DFT results

Compound; Symmetry; Method; Remark; Result
tetragonal Mn2Pd3Cu; P4/mmm; HSE; doubtful: it relaxed to a cell whose proportions differ from the given one's by over 8%; net moment per formula unit 0.00 μB
BiB4N4; R-3m; vdW-DF3-opt2; -; magnetic moment 0.00 μB/formula unit
SrAg2BiF8; P-1; r²SCAN; -; total magnetic moment 1.00 μB per formula unit
tetragonal Th3Si2; P4/mbm; GGA-PBE; -; net moment m per formula unit 0.00 μ_B
Ag2Al; Cmcm; r²SCAN; -; magnetic moment per formula unit 0.00 μB
tetragonal FeCo2PtNi4; P-4m2; r2SCAN+rVV10; another spin order may be lower; total spin moment per formula unit 9.93 μB
monoclinic Lu2Ge2O7; C2/m; r²SCAN; -; net magnetic moment 0.00 μB per formula unit
rhombohedral MnHfO3; R3c; DFT-LDA; not the ground state; net moment per formula unit 5.0 μB
Hf2Ni4Cu3; C2/m; r²SCAN; -; net magnetic moment 0.00 μB/formula unit
orthorhombic CsPaO3; Cmmm; r2SCAN+rVV10; -; net magnetic moment 0.00 μB/formula unit
cubic Ho3Ni6Si2; Im-3m; r²SCAN; 4f moments left out; net magnetic moment 0.00 μB/formula unit
monoclinic Zn2FeScO5; P2/m; r2SCAN+U; -; magnetic moment 0.00 μB per formula unit
orthorhombic SrBrCl; Pnma; GGA-PBE; -; net moment per formula unit 0.00 μB
trigonal Gd2NCl2; P3m1; r2SCAN+rVV10; the magnetic order is undecided; total magnetic moment 14.94 μB/formula unit
monoclinic Cs2NaNiF6; C2/m; r2SCAN+U; the magnetic order is undecided; total spin moment 2.0 μB per formula unit
monoclinic MnGeTeO6; P21/c; r2SCAN+U+rVV10; -; magnetic moment 0.00 μB per formula unit
cubic Rb2AgFeCl6; Fm-3m; r2SCAN+rVV10; -; total spin moment 0.00 μB/formula unit
tetragonal CrPd6Te2; I4mm; r²SCAN; -; magnetic moment 0.00 μB/formula unit
tetragonal CaRuO4; I41/amd; OFR2; -; net magnetic moment 0.00 μB/formula unit
tetragonal CuCd2AlSe4; I-42m; r2SCAN+rVV10; -; total magnetic moment 0.00 μB per formula unit
1T-NbS2; -; optB86b-vdW; -; net magnetic moment 0.00 μB per formula unit
alpha-GeSe; Pnma; vdW-DF-cx; -; magnetic moment per formula unit 0.00 μB
monoclinic FeNi2B2; C2/m; MS0; another spin order may be lower; net magnetic moment 2.10 μB/formula unit
monoclinic Co6H; C2/m; r²SCAN; -; total spin moment 10.94 μB/formula unit
TbNiSb2; P4/nmm; PBEsol+SOC; other calculations of this phase find no net moment; magnetic moment 5.80 μB/formula unit
hexagonal Sc2TlC; P63/mmc; r²SCAN; -; net moment per formula unit 0.00 μB
MnPt6Ni5; P2/m; PBEsol+SOC; another spin order may be lower; total magnetic moment 5.80 μB per formula unit
MoZn6; C2/m; r²SCAN; -; total magnetic moment 1.04 μB per formula unit
ZrW2N4; Pbcn; r²SCAN; -; magnetic moment 0.00 μB per formula unit
orthorhombic Th3SiN; Pnma; r²SCAN; -; total magnetic moment 0.00 μB per formula unit
K3GaBr4; Pm-3m; r2SCAN+rVV10; -; net moment m per formula unit 0.00 μ_B
rhombohedral Mg2Co3Ga; R-3m; PBEsol+SOC; -; magnetic moment 3.76 μB/formula unit